SrMgTl2 (Fm-3m); PBEsol, quasi-harmonic to first order, at constant pressure, with the electrons' part, if any; molar heat capacity C_p at 300 K using the PBEsol functional 102.8 J/(mol K)
Na2Sm3Hg2Tl2 (I4/mmm); PBEsol, quasi-harmonic to first order, at constant pressure, with the electrons' part, if any; molar heat capacity C_p at 300 K using the PBEsol functional 231.3 J/(mol K)
orthorhombic LaTaO4; PBEsol, quasi-harmonic to first order, at constant pressure; molar heat capacity C_p at 300 K using the PBEsol functional 119.4 J/(mol K)
Zr6RuSn2 (P-62m); PBEsol, quasi-harmonic to first order, at constant pressure, with the electrons' part, if any; molar heat capacity C_p at 300 K using the PBEsol functional 225.0 J/(mol K)